Computed values

Task: estimate the HSE06 result for tetragonal Hf4Pd2AgAu5 (space group I4mm) (I4mm order with 10% unlike pairs) (remark: doubtful: it includes the strain energy of another functional's geometry).
Answer: E_rel (reference: I4mm ordering, 40% unlike pairs) 6.699 meV/atom